crystal; symmetry; theory; remark; result
Ti3Pt; Pm-3n; PBE; -; "volume of the unit cell (Z = 2) 128.2 Å³; volume per atom 16.02 Å³"
monoclinic FeC2N2SeS; Cm, monoclinic; rVV10; not the ground state; volume of the unit cell (Z = 2) 244.3 Å³
monoclinic Sn5GeSi4C2; Cm, monoclinic; PBEsol; -; "volume of the unit cell 515.8 Å³; number of formula units Z 2"
orthorhombic CaZnSn4; Immm, orthorhombic; PBEsol; -; "volume of the unit cell 303.3 Å³; number of formula units Z 2"
monoclinic PdSnSe4; P2_1/c, monoclinic; SCAN+rVV10; -; "volume of the unit cell 286.3 Å³; number of atoms in the cell 12"
tetragonal SrCuGaSi2; I-4m2, tetragonal; r²SCAN; -; volume of the unit cell (Z = 2) 184.3 Å³
monoclinic FeAs4; P2_1/c, monoclinic; r²SCAN; -; volume of the unit cell (Z = 6) 539.4 Å³
ScHf2Rh3; P4/mmm; r²SCAN; -; "volume of the unit cell 102.5 Å³; number of formula units Z 1"
orthorhombic UAu2; Cmmm, orthorhombic; r²SCAN; -; volume of the unit cell (6 atoms) 124.3 Å³
L10 ZnPt; P4/mmm; LDA; -; "volume of the unit cell 27.12 Å³; number of formula units Z 1"
orthorhombic SiSn; Imm2, orthorhombic; AM05; -; "volume of the unit cell 545.6 Å³; number of formula units Z 10"
KBaI3; P4/mbm; r²SCAN; -; volume of the unit cell (Z = 2) 549.7 Å³
Al4P2AsSb; R3m; GFN1-xTB (tight binding); -; "volume of the unit cell (hexagonal axes) 532.4 Å³; number of formula units Z 3"
Nb2CAs MAX phase; -; PBEsol; -; "volume of the unit cell 112.2 Å³; number of formula units Z 2; volume per atom 14.03 Å³"
La2OCl4; P21/m; r2SCAN+rVV10; -; "volume of the unit cell 321.3 Å³; number of formula units Z 2"
monoclinic ordered CuMg0.5Zn0.5P2O7; C2, monoclinic; PBEsol; -; volume of the unit cell (44 atoms) 475.2 Å³